Calculations on GeScGaTe₄ in I4̄, #82 with vdW-DF-cx yield a volume of the conventional unit cell of 481.3 Å³ and a number of atoms in the cell of 14.
Calculations on NaAuSe in P63/mmc with r²SCAN yield a volume of the conventional unit cell (6 atoms) of 137.3 Å³.
Calculations on WCo₂Pt in P4/mmm, #123 with MACE-MPA-0 (machine-learned potential) yield a volume of the conventional unit cell of 52.25 Å³ and a number of atoms in the cell of 4.
With r²SCAN+rVV10, we obtain for LiWO₂N in Cc, #9 a volume of the conventional unit cell of 208.4 Å³, a number of formula units Z of 4 and a volume per atom of 10.42 Å³.
Calculations on UTiSi in P4/nmm with r²SCAN+rVV10 yield a volume of the conventional unit cell (Z = 2) of 119.9 Å³.
With r²SCAN, we obtain for RhAl5 in P4/mmm a volume of the conventional unit cell (6 atoms) of 91.29 Å³ and a volume per atom of 15.21 Å³.
With r²SCAN+rVV10, we obtain for ScNiSi₃ in Cmmm, #65 a volume of the conventional unit cell of 300.0 Å³ and a number of atoms in the cell of 20.
Calculations on distrontium iridium tetroxide (Sr₂IrO₄) in I4/mmm, #139 with r²SCAN+D3(BJ) yield a volume of the conventional unit cell (14 atoms) of 192.0 Å³ and a volume per atom of 13.71 Å³.